Calculated properties

Q: What does DFT-r2SCAN give for Ti₂Ir₅GaB₂ (P4/mbm)?
A: The calculated band gap including spin-orbit coupling is 0.00 eV.

Task: estimate the DFT-r2SCAN result for Pd₂AsTe (P2₁/c).
Answer: calculated band gap including spin-orbit coupling 0.00 eV

Q: What does DFT-HSE06 give for CdSb₂ (P3̄m1)?
A: The calculated band gap including spin-orbit coupling is 0.00 eV.

Q: What does DFT-r2SCAN give for Pt2CuGe (Cmcm)?
A: The calculated band gap including spin-orbit coupling is 0.00 eV.

Task: estimate the DFT-HSE06 result for Ba2AgAuAs2 (P-6m2).
Answer: calculated band gap including spin-orbit coupling 0.00 eV

Q: What does DFT-r2SCAN give for Hf₂CrGe₂ (P4/mbm)?
A: The calculated band gap including spin-orbit coupling is 0.00 eV.

Q: What does r2SCAN+rVV10 give for La₆PTe₃S₂ (C2/m)?
A: The calculated band gap including spin-orbit coupling is 0.00 eV.

Q: What does DFT-r2SCAN give for Ta₄VSi₃ (I4/mcm)?
A: The calculated band gap including spin-orbit coupling is 0.00 eV.

Task: estimate the DFT-r2SCAN result for Nd₂Re₃Si₅ (P4/mnc) (remark: 4f levels left out).
Answer: calculated band gap including spin-orbit coupling 0.00 eV

Q: What does DFT-r2SCAN give for HfTi₂C (Cmmm)?
A: The calculated band gap including spin-orbit coupling is 0.00 eV.

Q: What does DFT-r2SCAN give for K4RhIr3Se8 (R-3m)?
A: The calculated band gap including spin-orbit coupling is 0.91 eV.

Q: What does DFT-HSE06 give for Au₂P₂S₆ (C2/m)?
A: The calculated band gap including spin-orbit coupling is 0.00 eV.

Task: estimate the DFT-r2SCAN result for WIrPt (Imm2).
Answer: calculated band gap including spin-orbit coupling 0.00 eV

Q: What does DFT-HSE06 give for a random alloy of GaN0.967P0.033 (P63mc)?
A: The calculated band gap including spin-orbit coupling is 2.92 eV and the calculated band-gap bowing is 7.75 eV.

Task: estimate the DFT-r2SCAN result for Ni3Pt (Pmmm).
Answer: calculated band gap including spin-orbit coupling 0.00 eV

Q: What does DFT-HSE06 give for RbIBr3 (Pmmn)?
A: The calculated band gap including spin-orbit coupling is 0.00 eV.